Computed values

cubic perovskite rubidium cadmium fluoride by DFT (r2SCAN) → net moment 0.00 μB/formula unit
Ti-Re compound Ti2Re (P-3m1) by r2SCAN+rVV10 → net moment 0.00 μB/formula unit
Na2O6Sr2 (I213) by DFT (r2SCAN) → net moment 0.00 μB/formula unit
Rb2TaBr5Cl (I4mm) by r2SCAN+rVV10 → net moment 0.00 μB/formula unit
RbNaCoO3 (rubidium sodium cobalt oxide) (Cmcm) by r2SCAN+U → net moment 0.00 μB/formula unit
SrSiH6 (R-3m) by rev-vdW-DF2 → net moment 0.00 μB/formula unit
Mg5B2 (magnesium boride) (R-3m) by DFT (r2SCAN) → net moment 0.00 μB/formula unit
Zn2Ni3GaO8 (zinc nickel gallium oxide) (R3m) by DFT (r2SCAN) → net moment 3.00 μB/formula unit
BaPaN2 (barium protactinium nitride) (P63/mmc) by r2SCAN+rVV10 → net moment 0.00 μB/formula unit
TiWB4 (titanium tungsten boride) (Immm) by DFT (r2SCAN) → net moment 0.00 μB/formula unit
LaY3O6 (lanthanum yttrium oxide) (Ia-3) by hybrid DFT (HSE06) → net moment 0.00 μB/formula unit
Y-Sc-Ag compound Y4ScAg3 (Pmmm) by DFT (r2SCAN) → net moment 0.39 μB/formula unit
molybdomenite (lead selenite) by DFT (PBE) → net moment 0.00 μB/formula unit
Gd-Ni-In compound Gd2NiIn8 (P4/mmm) by PBE+U (remark: another spin order may be lower) → net moment 14.39 μB/formula unit
Nb-Mo-Co compound Nb2MoCo (P4/mmm) by PBEsol+SOC → net moment 0.85 μB/formula unit
Ra2CdRuO6 (radium cadmium ruthenium oxide) (Fm-3m) by DFT (r2SCAN) → net moment 0.00 μB/formula unit